Compound	Symmetry	Functional	Result
EuSrO2	P4/mmm	DFT-PBE	unit cell volume 67.63 Å³; number of formula units Z 1; volume per atom 16.91 Å³
Sr10N4SeS3	P1	DFT-HSE06	unit cell volume 457.2 Å³; number of formula units Z 1
Si2N2O	Cmc21	PBE+D4	unit cell volume (20 atoms) 236.6 Å³
Hg3ZnS3Te	R3m	PBEsol+U	unit cell volume (hexagonal axes) 617.3 Å³; number of atoms in the cell 24